First-principles data

MnPd2F6 [Cmmm]; r2SCAN+U; magnetic moment: 0.00 μB per formula unit
BiCuVO6 [P2_1/m]; r2SCAN+rVV10 (remark: the magnetic order is undecided); total spin moment per formula unit: 0.95 μB
Ti5Ni4Pd2Al [Imm2]; OFR2 (remark: another spin order may be lower); magnetic moment: 2.31 μB/formula unit
Fe3ZnC [Pm-3m]; PBE+D2; total spin moment per formula unit: 4.09 μB
Fe4AsP [P4mm]; DFT-PBEsol; magnetic moment: 0.00 μB per formula unit
Cs2InGaBr6 [Fm-3m]; rev-vdW-DF2; net magnetic moment: 0.00 μB/formula unit
SrAcS2 [R-3m]; DFT-r2SCAN; magnetic moment: 0.00 μB/formula unit
Ba2RuO3N [Immm]; DFT-r2SCAN; total magnetic moment per formula unit: 0.00 μB
iron tribromide (FeBr3) [R-3]; DFT (LDA) (remark: not the ground state); total magnetic moment: 4.75 μB per formula unit
Sc2MnAgC [P4/mmm]; WC; magnetic moment: 0.00 μB/formula unit
Bi4B18SeS17 [P1]; r2SCAN+rVV10; magnetic moment: 0.00 μB/formula unit
HgAuSCl [Pbcm]; r2SCAN+D3; magnetic moment: 0.00 μB per formula unit
Ag2MnGeSe4 [I-4]; DFT-r2SCAN; total magnetic moment per formula unit: 0.00 μB
EuGe16Te31 [P1]; r2SCAN+rVV10 (remark: the magnetic order is undecided); total magnetic moment per formula unit: 6.99 μB
Ti5Sb3Se [P6_3/mcm]; DFT-r2SCAN (remark: the magnetic order is undecided); net moment per formula unit: 0.35 μB
AgInSnSe4 [I-4]; r2SCAN+rVV10; net magnetic moment: 0.00 μB/formula unit